{"formula": "CsRbCdBr4", "sg": "P21/m", "xc": "DFT-HSE06", "calculated direct gap E_g^dir [eV]": 4.39, "calculated fundamental gap including spin–orbit effects [eV]": 4.32}
{"formula": "TiBe5N4", "sg": "Pnnm, No. 58", "xc": "DFT-r2SCAN", "E_f [eV per atom]": -1.22}
{"formula": "B1 PbSe", "case": "free carriers (electrons)", "xc": "r2SCAN + spin-orbit coupling", "remark": "The undoped crystal's own electrons and holes change the coefficient by 10 μV/K or more up to 10¹⁸ per cm³ at 300 K, up to 10¹⁹ at 600 K and up to 10¹⁹ at 900 K, and the second set's often at heavier doping and lower temperature too. Those values hang on the gap, and on giving electrons and holes the same relaxation time. r2SCAN usually makes a gap too narrow. HSE06 gives these bands a gap of 0.14 eV", "absolute Seebeck coefficient S(T = 600 K) at doping level N = 1e+18 cm⁻³ [uV/K]": -41, "absolute Seebeck coefficient S(T = 600 K) at doping level N = 1e+19 cm⁻³ [uV/K]": -162, "absolute Seebeck coefficient S(T = 600 K) at doping level N = 1e+20 cm⁻³ [uV/K]": -102}
{"formula": "AuYOSe", "sg": "Cmme, No. 67", "xc": "DFT-r2SCAN", "ratio of bulk modulus to shear modulus": 2.29, "longitudinal speed of sound [km/s]": 4.12, "transverse sound velocity [km/s]": 2.16, "average speed of sound [km/s]": 2.42, "Debye temp. [K]": 271, "amorphous limit of the lattice thermal conductivity [W/(m·K)]": 0.66}